First-principles data

We ran r²SCAN with spin-orbit coupling on CaPb2Po3 in P-3m1 and found that its signed inversion gap at the r2SCAN level (positive if normal, negative if inverted) is -0.16 eV. We ran r²SCAN with spin-orbit coupling on SrPb2As2 in P-3m1 and found that its signed inversion gap at the r2SCAN level (positive if normal, negative if inverted) is -0.08 eV. When SrCd2P2 in P-3m1 is calculated with r²SCAN with spin-orbit coupling, the signed inversion gap at the r2SCAN level (positive if normal, negative if inverted) is 1.21 eV.